Computed values

Q: What does SevenNet-l3i5 (machine-learned potential) give for cubic AlMoNiW (F4̄3m, no. 216)?
A: The lowest optical phonon at the zone centre (negative if imaginary) is 69.69 cm⁻¹.

Task: estimate the SevenNet-l3i5+D3(BJ) (machine-learned potential) result for an isolated sheet of rhombohedral MoSTe (R3m, no. 160) (2L).
Answer: cleavage energy 0.59 J/m²

Q: What does GGA-PBEsol give for rhombohedral Nb₃Ta₂ (R3̄m, no. 166) (constrained to the Ta₂Mo₃ lattice)?
A: The density of states within about 0.2 eV of the Fermi level is 1.186 states/eV per atom, the Drude plasma energy (mean over directions) is 8.098 eV, the Drude plasma energy (in the basal plane) is 8.177 eV, the Drude plasma energy (along c) is 7.940 eV, the resistivity times mean free path, ρλ (mean over directions) is 4.944 10⁻¹⁶ Ω m² and the resistivity times mean free path, ρλ (in the basal plane) is 4.941 10⁻¹⁶ Ω m².

Task: estimate the r²SCAN result for TiTaSi2 (R-3m).
Answer: resistivity times mean free path, ρλ (mean over directions) 11.80 10⁻¹⁶ Ω m², resistivity times mean free path, ρλ (in the basal plane) 11.50 10⁻¹⁶ Ω m², resistivity times mean free path, ρλ (along c) 12.48 10⁻¹⁶ Ω m², Poisson's ratio (Hill average) 0.330, longitudinal speed of sound in a polycrystal 5.441 km/s and transverse speed of sound in a polycrystal 2.740 km/s

Q: What does r²SCAN give for tetragonal CuP₃SU₂ (P4/nmm, no. 129) (remark: the crystal is unstable)?
A: The energy given off in reacting with ice is 1.22 eV per molecule.

Task: estimate the r²SCAN+D4 result for HS2O3Cl3 (P-1).
Answer: density 2.25 g/cm³ and energy above competing phases 217 meV/atom

Q: What does r²SCAN give for tetragonal tantalum orthoborate (TaBO₄) (I4₁/a, no. 88)?
A: The shear modulus is 159 GPa and the Young's modulus is 409 GPa.

Task: estimate the r²SCAN+rVV10 result for trigonal strontium dihydroxide (Sr(OH)₂) (P3̄m1, no. 164).
Answer: net moment 0.00 μB per atom

Q: What does LDA give for cubic AgCNi₃ (Pm3̄m, no. 221) (constrained to the MgCNi₃ lattice)?
A: The net moment is 0.00 μB per atom.

Task: estimate the r²SCAN result for CaAl2Se4 (Cccm).
Answer: volume 25.4 Å³ per atom

Task: estimate the EAM (force field) result for orthorhombic Cu₅FeNiPt (Amm2, no. 38).
Answer: volume 11.7 Å³ per atom

Q: What does GW (G0W0@LDA) give for hexagonal SeTeW (P6̄m2, no. 187) (remark: doubtful)?
A: The calculated band gap is 0.96 eV.